Calculated properties

Within HSE06, Ca₄Au₄AsP₃ (space group Fmm2, #42) is found to have a volume of the unit cell of 1035 Å³ and a number of formula units Z of 4.
Within GFN1-xTB (tight binding), wurtzite indium(III) arsenide (space group P6₃mc, #186) is found to have a unit cell volume (Z = 2) of 112.4 Å³ and a volume per atom of 28.10 Å³.
Within BEEF-vdW, Hf₄CrN₅ (space group R-3m, #166) is found to have a unit cell volume (hexagonal axes, 30 atoms) of 333.7 Å³.
LaMnFeCrN4 (space group P31) was studied in r2SCAN, where its unit cell volume equals 305.3 Å³, its number of atoms in the cell equals 24 and its volume per atom equals 12.72 Å³.